{"formula": "La5Ir2O12", "sg": "C2/m", "xc": "r²SCAN", "nearest neighbours (Ir–O) [Å]": 1.96, "nearest neighbours (La–O) [Å]": 2.43}
{"formula": "(001)-oriented Ce4Ni6Al23 surface", "sg": "C2/m", "case": "outermost layer 2 Al, subsurface Al", "xc": "r²SCAN", "surface energy [J/m2]": 1.43}
{"formula": "Zr5In", "sg": "P-62m", "xc": "r²SCAN", "states at the Fermi level per eV per atom of its element (Zr 4d)": 0.75, "states at the Fermi level per eV per atom of its element (In 5s)": 0.021, "states at the Fermi level per eV per atom of its element (In 5p)": 0.18}
{"formula": "Cu2PtO4", "sg": "C2/m", "xc": "r²SCAN", "elastic constant (C46) [GPa]": -19.6}